Formula, Symmetry, Method, Remark, Result
C2H10BGa, P212121, r2SCAN+rVV10, -, unit cell volume (Z = 4) 496.2 Å³; volume per atom 8.860 Å³
rock-salt magnesium monosulfide, Fm3̄m, DFT-PBEsol, -, unit cell volume (Z = 4) 139.2 Å³
HfTe, I4₁md, PET-OMat-S (machine-learned potential), -, unit cell volume 189.0 Å³; number of atoms in the cell 8; volume per atom 23.62 Å³
layered lithium niobite, -, hybrid DFT (HSE06), -, unit cell volume (8 atoms) 75.36 Å³
PtMn₅C₂, Immm, MACE-MPA-0 (machine-learned potential), -, unit cell volume (16 atoms) 162.5 Å³
SrLaRu2Ge2, P4mm, DFT-PBEsol, -, unit cell volume 131.8 Å³; number of formula units Z 1
LiNa₂N₉, C2/m, DFT (r2SCAN), -, unit cell volume 309.5 Å³; number of atoms in the cell 24
pyrope garnet Al₂Mg₃Si₃O₁₂, -, revPBE+D3, -, unit cell volume 1509 Å³; number of formula units Z 8
Bi2O2S, I4/mmm, PET-OMAD-S (machine-learned potential), -, unit cell volume 173.6 Å³; number of formula units Z 2; volume per atom 17.36 Å³
In₂Ag₂IClBr₂, P4mm, DFT (r2SCAN), -, unit cell volume 282.5 Å³; number of atoms in the cell 8; volume per atom 35.31 Å³
Nb₂W₂CN, P3m1, BEEF-vdW, -, unit cell volume (Z = 1) 79.61 Å³
Sc3O, R-3c, DFT-PBEsol, -, "unit cell volume (hexagonal axes, 24 atoms) 413.3 Å³"
Sn₂Sb₂Te₃S₂, Cm, MACE-MPA-0 (machine-learned potential), -, unit cell volume 582.2 Å³; number of atoms in the cell 18
molybdenum(II) iodide, Cmce, optB88-vdW, -, unit cell volume 2547 Å³; number of formula units Z 24
V₂ZnBaNa₂O₈, P3̄m1, DFT (r2SCAN), -, unit cell volume (Z = 1) 189.4 Å³; volume per atom 13.53 Å³
Ru₂BaGe₂, Fddd, DFT (r2SCAN), -, unit cell volume (Z = 8) 863.6 Å³
Ca5Au4Pb, P4/mmm, DFT (r2SCAN), -, unit cell volume (Z = 1) 247.7 Å³
In3NAs2, Immm, SCAN, -, unit cell volume (Z = 2) 232.9 Å³
Sc₆AsS₄, Cmcm, SevenNet-l3i5 (machine-learned potential), -, unit cell volume (44 atoms) 834.7 Å³
Ti₂BeN₃, P2/m, r2SCAN+rVV10, -, unit cell volume (Z = 2) 108.6 Å³
AgLiF₄, C2/m, DFT (r2SCAN), -, unit cell volume (Z = 2) 146.9 Å³
SnPb3Ge4, P3m1, DFT-PBEsol, -, unit cell volume (Z = 1) 244.9 Å³
YbCs₂Cl₄, I4/mmm, DFT (r2SCAN), -, unit cell volume 501.0 Å³; number of formula units Z 2
Zn₂TiGe, P4/mmm, SevenNet-0 (machine-learned potential), -, unit cell volume (4 atoms) 62.80 Å³
Zr₂HfBa₃O₉, P3̄m1, r2SCAN+D3(BJ)-ATM, -, unit cell volume 220.3 Å³; number of formula units Z 1; volume per atom 14.69 Å³
MnNi₃Fe₄, Pmmm, HISS, doubtful: it relaxed to a cell whose proportions differ from the given one's by over 8%, unit cell volume (Z = 1) 101.5 Å³
MgHfO3, R3c, MACE-MPA-0 (machine-learned potential), -, "unit cell volume (hexagonal axes, Z = 6) 349.6 Å³"
AuCu3-type In₃Sc, -, DFT-PBE, -, unit cell volume (Z = 1) 93.40 Å³
Li2HgSn, Fm-3m, DFT (r2SCAN), -, unit cell volume 297.6 Å³; number of formula units Z 4
Co₂MoNb₂Ta, Fmm2, SevenNet-l3i5 (machine-learned potential), -, unit cell volume 366.3 Å³; number of formula units Z 4
Ni₂TaB₂, I4/mmm, DFT (r2SCAN), -, unit cell volume 95.74 Å³; number of formula units Z 2
Ca₂AsI, P3m1, AM05, -, unit cell volume (Z = 1) 135.3 Å³